Simulation summary

Within r2SCAN+rVV10, zinc diazide (Zn(N3)2) (P2₁/c) is found to have an isochoric heat capacity (50 K) of 32.9 J/(mol K), an isochoric heat capacity (100 K) of 63.7 J/(mol K), an isochoric heat capacity (200 K) of 96.6 J/(mol K), an isochoric heat capacity (298 K) of 115.5 J/(mol K), an isochoric heat capacity (600 K) of 142.8 J/(mol K) and an isochoric heat capacity (1000 K) of 158.2 J/(mol K). Within r2SCAN+U, metastrengite (FePO₄·2H₂O) is found to have an isochoric heat capacity (50 K) of 19 J/(mol K), an isochoric heat capacity (100 K) of 59 J/(mol K), an isochoric heat capacity (200 K) of 121 J/(mol K), an isochoric heat capacity (298 K) of 162 J/(mol K), an isochoric heat capacity (600 K) of 223 J/(mol K) and an isochoric heat capacity (1000 K) of 253 J/(mol K). Experimentally, FePO4(H2O)2 (phase not stated) has a heat capacity of 181 J/(mol K). Within r2SCAN+U, AgMnF₄ (P2₁/c) is found to have an isochoric heat capacity (50 K) of 37.2 J/(mol K), an isochoric heat capacity (100 K) of 73.8 J/(mol K), an isochoric heat capacity (200 K) of 112.8 J/(mol K), an isochoric heat capacity (298 K) of 129.0 J/(mol K), an isochoric heat capacity (600 K) of 144.0 J/(mol K) and an isochoric heat capacity (1000 K) of 147.6 J/(mol K). Within DFT (r2SCAN), GeRuS (Pmn2₁) is found to have an isochoric heat capacity (50 K) of 9.6 J/(mol K), an isochoric heat capacity (100 K) of 32.4 J/(mol K), an isochoric heat capacity (200 K) of 57.6 J/(mol K), an isochoric heat capacity (298 K) of 66.0 J/(mol K), an isochoric heat capacity (600 K) of 72.6 J/(mol K) and an isochoric heat capacity (1000 K) of 74.1 J/(mol K). cotunnite-type CaH2 (Pnma) was studied in DFT (r2SCAN), where its isochoric heat capacity (50 K) equals 5.1 J/(mol K), its isochoric heat capacity (100 K) equals 15.0 J/(mol K), its isochoric heat capacity (200 K) equals 26.4 J/(mol K), its isochoric heat capacity (298 K) equals 37.8 J/(mol K), its isochoric heat capacity (600 K) equals 59.4 J/(mol K) and its isochoric heat capacity (1000 K) equals 68.4 J/(mol K). When it is measured, the heat capacity is 41 J/(mol K) (298.15 K). Within DFT (r2SCAN), Heusler Fe₂VSn is found to have an isochoric heat capacity (50 K) of 18.4 J/(mol K), an isochoric heat capacity (100 K) of 55.2 J/(mol K), an isochoric heat capacity (200 K) of 84.4 J/(mol K), an isochoric heat capacity (298 K) of 92.4 J/(mol K), an isochoric heat capacity (600 K) of 98.0 J/(mol K) and an isochoric heat capacity (1000 K) of 99.2 J/(mol K). hexagonal indium zinc sulfide (ZnIn2S4) (P3̄m1) was studied in r2SCAN+rVV10, where its isochoric heat capacity (50 K) equals 51.8 J/(mol K), its isochoric heat capacity (100 K) equals 98.7 J/(mol K), its isochoric heat capacity (200 K) equals 144.9 J/(mol K), its isochoric heat capacity (298 K) equals 159.6 J/(mol K), its isochoric heat capacity (600 K) equals 170.8 J/(mol K) and its isochoric heat capacity (1000 K) equals 172.9 J/(mol K). V₂P₄S₁₃ (P1̄) was studied in r2SCAN+rVV10, where its isochoric heat capacity (50 K) equals 89 J/(mol K), its isochoric heat capacity (100 K) equals 203 J/(mol K), its isochoric heat capacity (200 K) equals 336 J/(mol K), its isochoric heat capacity (298 K) equals 397 J/(mol K), its isochoric heat capacity (600 K) equals 450 J/(mol K) and its isochoric heat capacity (1000 K) equals 466 J/(mol K).